Calculated properties

Compound & Space group & Theory & Static dielectric constant κ \\
\hline
CsNa2BiBr6 & R3 & DFT (r2SCAN) & 8.3 \\